DFT results

Al$_3$GaBi$_4$S$_8$ (space group P-1) was studied in PBEsol, where its mean distance from Ga to its 6 nearest neighbours equals 2.437 Å.